| formula | space group | system | functional | remark | result | measured |
|---|---|---|---|---|---|---|
| marcasite-type FeSe2 | Pnnm | I on Se's site, in the growth that favours it most | r²SCAN with HSE06 band edges | - | formation energy with the Fermi level at midgap 2.95 eV | - |
| PbNi3P4O14 | P2_1/c, monoclinic | - | r²SCAN+U | - | elastic stiffness constant C46 -3.2 GPa | - |
| SnNi2Te2 | P6_3/mmc, hexagonal | freestanding sheet, 1L | DFT (LDA) | - | cleavage energy E_cl 0.63 J/m2 | - |
| ordered Zr0.5Ti0.5Sb0.5P0.5 | P-6m2, hexagonal | - | DFT (r2SCAN) | - | occupation n_4d per Zr atom 3.2; band center ε_4d − E_F of occupied Zr states -2.70 eV; occupation n_3d per Ti atom 3.0; band center ε_3d − E_F of occupied Ti states -2.19 eV; occupation n_5s per Sb atom 1.6; band center ε_5s − E_F of occupied Sb states -9.65 eV | - |
| Ba2GeTe2Se2 | P21/m | - | r²SCAN+rVV10 | - | Ba root mean square displacement (1D RMSD) at 298 K 0.128 Å; Ge root mean square displacement (1D RMSD) at 298 K 0.112 Å; Te root mean square displacement (1D RMSD) at 298 K 0.139 Å; Se root mean square displacement (1D RMSD) at 298 K 0.121 Å | - |
| Zn2CdRb2GeTe6 | C2/c, monoclinic | - | DFT (r2SCAN) | - | enthalpy of formation -0.66 eV per atom | - |
| ordered Ga0.25Al0.75N | Cm, monoclinic | vacancy on the nitrogen sublattice (VN), 2a position (0.44, 0, 0.76), optimal growth conditions for forming this defect | r²SCAN with HSE06 band edges | - | formation energy with the Fermi level at midgap 2.37 eV | - |
| non-crystalline TiO2-HfO2-MgO (molar ratio 63:27:10) | - | - | r²SCAN with HSE06's shift | a learned potential made the glass | calculated Tauc optical gap 4.100 eV; refractive index at a wavelength of 633 nm 2.280 | - |
| a-Mo72Ti16Ta12 | - | - | DFT (r2SCAN) | a learned potential made the glass; some cells are partly ordered; this method failed its lab check | total thermal conductivity (T = 600 K) 13.3 W/mK | - |
| Hf4C2S | R-3m, rhombohedral | - | DFT (r2SCAN) | - | total magnetic moment per atom 0.05 Bohr magnetons per atom | - |
| Cd5(PO4)3Cl | P63/m | - | hybrid DFT (HSE06) | - | calculated energy gap 3.96 eV | - |
| CuCaBaO3 (100) surface | C2/m, monoclinic | top layer BaCaO2, then Cu2O2, from the bulk band edges | hybrid DFT (HSE06) | - | VBM depth below vacuum 3.60 eV | - |
| ZrCl3 | C2/m | - | r²SCAN+rVV10 | - | rigidity modulus 10.9 GPa; Poisson's ratio 0.28; volumetric mass density 3.23 g/cc; bulk modulus (K) 17.2 GPa; universal anisotropy index (5G_V/G_R + K_V/K_R − 6) 3.2; ratio of bulk modulus to shear modulus 1.90 | ZrCl3 (phase not stated): density = 3.05 g/cm³ |
| TiMn2S4 | Imma, orthorhombic | - | DFT (r2SCAN) | - | calculated energy gap 0.00 eV | - |
| AlZnAg2Y4 | R-3m, rhombohedral | - | BEEF-vdW | - | D(E) averaged from about 0.2 eV below to about 0.2 eV above E_F 0.983 states/eV per atom | - |
| CoSrLi2O4 | I-42m, tetragonal | - | r²SCAN with spin–orbit coupling | - | orbital contribution to the O magnetic moment with spins oriented along the c axis 0.002 μ_B; local orbital moment on O for spin quantisation along the a axis 0.002 μ_B | - |
| K3Gd(C2O4)3·3H2O | P-1, triclinic | - | r²SCAN+rVV10 | - | ratio of bulk modulus to shear modulus 2.50; longitudinal wave velocity 4.27 km s⁻¹; shear wave velocity 2.18 km s⁻¹; mean sound velocity v_m 2.44 km s⁻¹; Debye temp. 320 K; amorphous limit of the lattice thermal conductivity 0.93 W/mK | - |
| Ga2LaCa3 | Pmc2_1, orthorhombic | - | DFT (r2SCAN) | - | interband contribution to ε_2 at 3 eV 8.0; interband contribution to ε_2 at 5 eV 3.7 | - |
| Hg4CdSe5 | I-4m2 | - | r²SCAN+rVV10 | - | reflectivity (450 nm) 31 %; reflectivity (550 nm) 33 %; reflectivity (633 nm) 29 %; reflectivity (650 nm) 29 % | - |
| FeCaNaH6 | F-43m, cubic | - | DFT (r2SCAN) | - | enthalpy of formation -0.35 eV per atom | - |
| Y5GeS4 | I4/m, tetragonal | - | phonons alone in PBEsol, at 300 K | - | electron mean free path at 300 K 7.6 nm | - |
| non-crystalline In40O60 | - | palladium substituting for indium (PdIn), mean of the individual site values | DFT (r2SCAN) | the same calculation in HSE06 failed its lab check; a learned potential made the glass | transition level ε(+1/0) measured from the VBM 1.05 eV; transition level ε(0/-1) measured from the VBM 1.32 eV | - |
| GaIrSrBa | R3m, rhombohedral | - | DFT (PBEsol) | without LO-TO splitting | highest-frequency Γ mode without LO–TO splitting 209 cm⁻¹ | - |
| In7Ga | Fm-3m | - | DFT (r2SCAN) | elastically unstable | elastic stiffness constant C11 42.8 GPa; elastic stiffness constant C12 44.8 GPa; elastic stiffness constant C44 4.6 GPa | - |